First-principles data

## CoMgSi in #129
r²SCAN results
calculated E_gap: 0.0 eV

## K₂PtSSe in #44
HSE06 results
calculated E_gap: 2.2 eV